Simulation summary

## AgCuAl (P3m1, #156)
GGA-PBEsol results
unit cell volume (Z = 1): 43.79 Å³

## MoFe3B4 (Pm)
GGA-PBEsol results
unit cell volume: 67.95 Å³
number of formula units Z: 1
volume per atom: 8.494 Å³

## CaCrOTe₂ (C2/m, #12)
r²SCAN results
unit cell volume: 434.0 Å³
number of formula units Z: 4
volume per atom: 21.70 Å³

## ordered Mg₀.₂₅Zn₀.₇₅S₀.₂₅Se₀.₇₅ (P3m1, #156)
SG4 results
unit cell volume (8 atoms): 179.3 Å³

## Cu₂GePAs (P4mm, #99)
GGA-PBE results
unit cell volume: 90.30 Å³
number of atoms in the cell: 5
volume per atom: 18.06 Å³

## Cu2Zn2O3 (P42/nmc)
r²SCAN results
unit cell volume (56 atoms): 740.3 Å³

## ordered Hf₀.₇₅Zr₀.₂₅O₂ (I-42m, #121)
HSEsol results
unit cell volume: 259.2 Å³
number of atoms in the cell: 24

## CsCuSiS₃ (C222₁, #20)
r2SCAN+rVV10 results
unit cell volume (24 atoms): 622.8 Å³